DFT results

Formula	Space group	Theory	Result
diniobium carbide	Pnma	r²SCAN	interband imaginary permittivity ε″ at 3 eV 17; interband imaginary permittivity ε″ at 5 eV 12
SrLa2Co intermetallic	R-3m	r²SCAN	interband imaginary permittivity ε″ at 3 eV 10; interband imaginary permittivity ε″ at 5 eV 2.7
Mg2AgAu4Sn	R-3m	r²SCAN	interband imaginary permittivity ε″ at 3 eV 6.0; interband imaginary permittivity ε″ at 5 eV 3.2
silver titanium sulfide Ag3TiS4	I-42m	r²SCAN	interband imaginary permittivity ε″ at 0.5 eV 11; interband imaginary permittivity ε″ at 0.75 eV 7.4; interband imaginary permittivity ε″ at 1 eV 9.2; interband imaginary permittivity ε″ at 1.25 eV 3.1; interband imaginary permittivity ε″ at 1.5 eV 1.4; interband imaginary permittivity ε″ at 2 eV 1.6